Within DFT-r2SCAN, the 99Ru Mössbauer spectrum of RuAu2Zn5 (I4/mmm) is found to have a δ(Ru) relative to metallic Ru of -0.67 mm/s, a Ru quadrupole coupling constant of -0.10 mm/s, a ruthenium electric field gradient (Vzz) of -1.24 ×10²¹ V/m² and a ηQ(Ru) of 0.00.

Within DFT-r2SCAN, the 99Ru Mössbauer resonance in orthorhombic LaRu₂C₂ (Fddd, #70) is found to have a δ(Ru) relative to metallic Ru of -0.15 mm/s, a Ru quadrupole coupling constant of -0.36 mm/s, a ruthenium electric field gradient (Vzz) of -4.63 ×10²¹ V/m² and a ηQ(Ru) of 0.70.

The 99Ru Mössbauer resonance in tetragonal Nb₂RuPdSn₂ (I4̄2d, #122) was studied in DFT-r2SCAN, where its δ(Ru) relative to metallic Ru equals -0.04 mm/s, its Ru quadrupole coupling constant equals 0.10 mm/s, its ruthenium electric field gradient (Vzz) equals 1.26 ×10²¹ V/m² and its ηQ(Ru) equals 0.00.

The 99Ru Mössbauer resonance in tetragonal RuCuGa₂ (P4/mmm, #123) was studied in DFT-r2SCAN, where its δ(Ru) relative to metallic Ru equals -0.61 mm/s, its Ru quadrupole coupling constant equals -0.07 mm/s, its ruthenium electric field gradient (Vzz) equals -0.89 ×10²¹ V/m² and its ηQ(Ru) equals 0.00.

The 99Ru Mössbauer resonance in trigonal SrPtRuO₆ (P312, #149) was studied in DFT-r2SCAN, where its δ(Ru) relative to metallic Ru equals 0.17 mm/s, its Ru quadrupole coupling constant equals 0.16 mm/s, its ruthenium electric field gradient (Vzz) equals 2.03 ×10²¹ V/m² and its ηQ(Ru) equals 0.00.

Within DFT-r2SCAN, the 99Ru Mössbauer spectrum of Y2Ru3Ga (P63/mmc) is found to have a δ(Ru) relative to metallic Ru of -0.03 mm/s, a Ru quadrupole coupling constant of -0.46 mm/s, a ruthenium electric field gradient (Vzz) of -6.00 ×10²¹ V/m² and a ηQ(Ru) of 0.70.

Within DFT-r2SCAN, the 99Ru Mössbauer spectrum of AcRuIrGe2 (I-4m2) is found to have a δ(Ru) relative to metallic Ru of -0.53 mm/s, a Ru quadrupole coupling constant of -0.13 mm/s, a ruthenium electric field gradient (Vzz) of -1.67 ×10²¹ V/m² and a ηQ(Ru) of 0.00.

Within r2SCAN+rVV10, the 99Ru Mössbauer resonance in trigonal RbTlRuBr₆ (P312, #149) is found to have a δ(Ru) relative to metallic Ru of -0.76 mm/s, a Ru quadrupole coupling constant of 0.02 mm/s, a ruthenium electric field gradient (Vzz) of 0.23 ×10²¹ V/m² and a ηQ(Ru) of 0.00.

Within DFT-r2SCAN, the 99Ru Mössbauer resonance in cubic Cu₃Ru₄O₁₂ (Im3̄, #204) is found to have a δ(Ru) relative to metallic Ru of -0.21 mm/s and a Ru quadrupole coupling constant of -0.04 mm/s.

The 99Ru Mössbauer resonance in monoclinic SrRuSn₂ (P2₁/m, #11) was studied in DFT-r2SCAN, where its δ(Ru) relative to metallic Ru equals -0.54 mm/s, its Ru quadrupole coupling constant equals -0.23 mm/s, its ruthenium electric field gradient (Vzz) equals -2.95 ×10²¹ V/m² and its ηQ(Ru) equals 0.57.

Within r2SCAN+rVV10, the 99Ru Mössbauer resonance in cubic Zr₆RuCl₁₅ (Im3̄m, #229) is found to have a δ(Ru) relative to metallic Ru of 0.83 mm/s and a Ru quadrupole coupling constant of 0.00 mm/s.

The 99Ru Mössbauer resonance in tetragonal Zr₂RuIr₃Si₄ (P4̄m2, #115) was studied in DFT-r2SCAN, where its δ(Ru) relative to metallic Ru equals -0.30 mm/s, its Ru quadrupole coupling constant equals 0.49 mm/s, its ruthenium electric field gradient (Vzz) equals 6.34 ×10²¹ V/m² and its ηQ(Ru) equals 0.00.

The 99Ru Mössbauer resonance in tetragonal HfNbRu₂ (P4/mmm, #123) was studied in DFT-r2SCAN, where its δ(Ru) relative to metallic Ru equals -0.04 mm/s, its Ru quadrupole coupling constant equals 0.14 mm/s, its ruthenium electric field gradient (Vzz) equals 1.75 ×10²¹ V/m² and its ηQ(Ru) equals 0.00.

The 99Ru Mössbauer resonance in tetragonal ScFeRu₂C (P4/mmm, #123) was studied in DFT-r2SCAN, where its δ(Ru) relative to metallic Ru equals -0.28 mm/s, its Ru quadrupole coupling constant equals -0.44 mm/s, its ruthenium electric field gradient (Vzz) equals -5.68 ×10²¹ V/m² and its ηQ(Ru) equals 0.34.

Within DFT-r2SCAN, the 99Ru Mössbauer spectrum of Zr6RuSi2 (P-62m) is found to have a δ(Ru) relative to metallic Ru of 0.33 mm/s, a Ru quadrupole coupling constant of 1.01 mm/s, a ruthenium electric field gradient (Vzz) of 13.0 ×10²¹ V/m² and a ηQ(Ru) of 0.00.

Within DFT-r2SCAN, the 99Ru Mössbauer spectrum of BaRuIrB2 (I-4m2) is found to have a δ(Ru) relative to metallic Ru of -0.21 mm/s, a Ru quadrupole coupling constant of 0.94 mm/s, a ruthenium electric field gradient (Vzz) of 12.2 ×10²¹ V/m² and a ηQ(Ru) of 0.00.

The 99Ru Mössbauer resonance in tetragonal Ti₂RuGa₂ (P4/mbm, #127) was studied in DFT-r2SCAN, where its δ(Ru) relative to metallic Ru equals -0.32 mm/s, its Ru quadrupole coupling constant equals 0.83 mm/s, its ruthenium electric field gradient (Vzz) equals 10.7 ×10²¹ V/m² and its ηQ(Ru) equals 0.00.

The 99Ru Mössbauer resonance in tetragonal Ni₉RuGa₂ (P4/mmm, #123) was studied in DFT-r2SCAN, where its δ(Ru) relative to metallic Ru equals -0.03 mm/s, its Ru quadrupole coupling constant equals 0.12 mm/s, its ruthenium electric field gradient (Vzz) equals 1.55 ×10²¹ V/m² and its ηQ(Ru) equals 0.00.

Within DFT-r2SCAN, the 99Ru Mössbauer resonance in hexagonal SrRu₂Al₉ (P6/mmm, #191) is found to have a δ(Ru) relative to metallic Ru of -0.12 mm/s, a Ru quadrupole coupling constant of 0.33 mm/s, a ruthenium electric field gradient (Vzz) of 4.29 ×10²¹ V/m² and a ηQ(Ru) of 0.00.

The 99Ru Mössbauer spectrum of Nb6CoRu (Pm-3) was studied in DFT-r2SCAN, where its δ(Ru) relative to metallic Ru equals 0.19 mm/s and its Ru quadrupole coupling constant equals -0.02 mm/s.

The 99Ru Mössbauer spectrum of TiVRuAl (F-43m) was studied in DFT-r2SCAN, where its δ(Ru) relative to metallic Ru equals -0.13 mm/s and its Ru quadrupole coupling constant equals 0.00 mm/s.